Q: What does r²SCAN+rVV10 give for orthorhombic BaSnS$_{2}$ (Pmc2$_{1}$, No. 26)?
A: The ΔE$_{hull}$ is 9 meV/atom, the cohesive energy (E$_{coh}$) is 4.48 eV atom⁻¹, the calculated density is 4.77 g/cm³ and the formation energy E$_{f}$ calculated with spin–orbit coupling (SOC) is -1.517 eV atom⁻¹.
In the lab, BaSnS2 (monoclinic, P21/c) shows a density of 4.65 g/cm³ (calculated from X-ray cell).

Task: estimate the r2SCAN result for monoclinic Ca$_{2}$Ag$_{3}$AsO$_{6}$ (C2/m, No. 12).
Answer: ΔE$_{hull}$ 62 meV/atom, cohesive energy (E$_{coh}$) 4.34 eV atom⁻¹ and calculated density 5.50 g/cm³

Q: What does r²SCAN+rVV10 give for triclinic C$_{20}$H$_{28}$NiS$_{6}$ (P-1, No. 2)?
A: The ΔE$_{hull}$ is 93 meV/atom, the cohesive energy (E$_{coh}$) is 4.51 eV atom⁻¹ and the calculated density is 1.61 g/cm³.

Q: What does r2SCAN give for triclinic Fr$_{6}$Be$_{8}$O$_{11}$ (P-1, No. 2)?
A: The ΔE$_{hull}$ is 34 meV/atom, the calculated density is 6.09 g/cm³ and the formation energy E$_{f}$ calculated with spin–orbit coupling (SOC) is -2.291 eV atom⁻¹.

Q: What does r2SCAN give for tetragonal NaTlCu$_{2}$F$_{8}$ (I422, No. 97)?
A: The ΔE$_{hull}$ is 0.0 meV/atom, the cohesive energy (E$_{coh}$) is 3.62 eV atom⁻¹, the calculated density is 5.80 g/cm³ and the formation energy E$_{f}$ calculated with spin–orbit coupling (SOC) is -2.106 eV atom⁻¹.

Task: estimate the r²SCAN+rVV10 result for Cs8Bi2Te (Immm).
Answer: ΔE$_{hull}$ 5 meV/atom, cohesive energy (E$_{coh}$) 1.99 eV atom⁻¹, calculated density 4.73 g/cm³ and formation energy E$_{f}$ calculated with spin–orbit coupling (SOC) -0.723 eV atom⁻¹

Q: What does r²SCAN+rVV10 give for tetragonal AgIn$_{3}$Sb$_{2}$Te$_{2}$ (P-4m2, No. 115)?
A: The ΔE$_{hull}$ is 12 meV/atom, the cohesive energy (E$_{coh}$) is 2.97 eV atom⁻¹, the calculated density is 5.79 g/cm³ and the formation energy E$_{f}$ calculated with spin–orbit coupling (SOC) is -0.256 eV atom⁻¹.

Q: What does r²SCAN+rVV10 give for BaAu2GeSe2S2 (C2)?
A: The ΔE$_{hull}$ is 29 meV/atom, the cohesive energy (E$_{coh}$) is 4.00 eV atom⁻¹, the calculated density is 6.58 g/cm³ and the formation energy E$_{f}$ calculated with spin–orbit coupling (SOC) is -0.802 eV atom⁻¹.

Q: What does r²SCAN+rVV10 give for orthorhombic K$_{2}$AgSrCl$_{5}$ (Cmc2$_{1}$, No. 36)?
A: The ΔE$_{hull}$ is 27 meV/atom, the cohesive energy (E$_{coh}$) is 3.62 eV atom⁻¹ and the calculated density is 3.02 g/cm³.

Q: What does r²SCAN+U give for BaV2O5 (Pmmn)?
A: The ΔE$_{hull}$ is 37 meV/atom and the calculated density is 4.56 g/cm³.

Q: What does r²SCAN+rVV10 give for orthorhombic TaF$_{5}$ (Pnma, No. 62)?
A: The ΔE$_{hull}$ is 28 meV/atom, the cohesive energy (E$_{coh}$) is 5.59 eV atom⁻¹, the calculated density is 4.94 g/cm³ and the formation energy E$_{f}$ calculated with spin–orbit coupling (SOC) is -3.457 eV atom⁻¹.
Measurements on TaF5 (C2/m) find a density of 5 g/cm³ and a formation enthalpy of -1905 kJ/mol (298 K).

Task: estimate the r2SCAN result for triclinic Sc$_{4}$Hf$_{3}$O$_{12}$ (P1, No. 1).
Answer: ΔE$_{hull}$ 15 meV/atom, cohesive energy (E$_{coh}$) 7.46 eV atom⁻¹, calculated density 6.85 g/cm³ and formation energy E$_{f}$ calculated with spin–orbit coupling (SOC) -3.814 eV atom⁻¹

Task: estimate the r²SCAN+U result for Al19CrO30 (P1).
Answer: ΔE$_{hull}$ 5 meV/atom and calculated density 4.05 g/cm³

Task: estimate the r²SCAN+U result for monoclinic Ba$_{2}$NdMoO$_{6}$ (C2/m, No. 12) (remark: 4f levels left out).
Answer: ΔE$_{hull}$ 5 meV/atom, calculated density 6.48 g/cm³ and total mag. moment w/o 4f contribution 0.00 μB per formula unit

Task: estimate the r2SCAN result for monoclinic Rb$_{2}$W$_{2}$O$_{7}$ (P2$_{1}$/c, No. 14).
Answer: ΔE$_{hull}$ 0.0 meV/atom, cohesive energy (E$_{coh}$) 5.78 eV atom⁻¹, calculated density 6.34 g/cm³ and formation energy E$_{f}$ calculated with spin–orbit coupling (SOC) -2.379 eV atom⁻¹

Task: estimate the r²SCAN+rVV10 result for monoclinic RbCuIrCl$_{6}$ (C2, No. 5).
Answer: ΔE$_{hull}$ 46 meV/atom, cohesive energy (E$_{coh}$) 3.37 eV atom⁻¹, calculated density 3.80 g/cm³ and formation energy E$_{f}$ calculated with spin–orbit coupling (SOC) -1.108 eV atom⁻¹